DFT results

4H-AlN, Al-on-N antisite, Wyckoff position 2a (0, 0, 0.31) by r2SCAN with HSE06 band edges (remark: further charges may be stable) → transition level below conduction band (0/-1) 1.34 eV, transition level above valence band (-1/-2) 4.81 eV, transition level below conduction band (-1/-2) 0.49 eV
Fr2TlLuF6 (space group Fm-3m, #225) by r2SCAN + spin-orbit coupling → valence spin splitting 0.00 meV, valence spin splitting coefficient α 0.00 eV Å, conduction spin splitting 0.00 meV, conduction spin splitting coefficient α 0.00 eV Å
ScHfNi (space group P4/nmm), on the lattice of YHfNi by PBEsol+DMFT → largest lasting moment of a d shell in the paramagnet 0.012 μB, largest instantaneous moment of a d shell 1.046 μB, mass enhancement of the quasiparticles 1.039
Pa(PO4)F2 (space group Pmmn, #59) by r2SCAN+rVV10 → electron density of states mass 36 m_e, effective density of conduction states at 300 K 5.3e+21 per cm³, distance to the next conduction band 0.00 eV, hole mass 6.4 m_e, hole mass within layers 5.2 m_e, hole density of states mass 15 m_e
Li3PaI7 (space group Cm, #8) by r2SCAN+rVV10 → sizes of spin moments (with spin-orbit coupling, Pa) 0.95 μB
C3H8ClNO2 (space group P212121, #19) by r2SCAN+rVV10 → energy above hull 120 meV/atom, cohesive energy 4.16 eV/atom, density 1.35 g/cm³
Ge2TeI2 (space group R-3m, #166) by r2SCAN+rVV10 → energy above hull 34 meV/atom, cohesive energy 2.88 eV/atom, density 5.51 g/cm³, formation energy with spin-orbit coupling -0.167 eV/atom
Ti2PdNiSi4 (space group Pm, #6), -3.6% [010] uniaxial strain, lateral dimensions fixed by HSE06 → computed band gap 0.00 eV